Simulation summary

r²SCAN gives CaY2Au3 in P4/mmm a reflectance trough wavelength of 460 nm and a reflectivity at the dip wavelength of 28 %.
r²SCAN predicts that Ca2Pt6Ge3 in P-62m has a reflectance trough wavelength of 580 nm and a reflectivity at the dip wavelength of 46 %.
r²SCAN gives LaGaSi2 in P-3m1 a reflectance trough wavelength of 500 nm and a reflectivity at the dip wavelength of 46 %.
r²SCAN gives Ag5S2F in Cm a reflectance trough wavelength of 440 nm and a reflectivity at the dip wavelength of 26 %.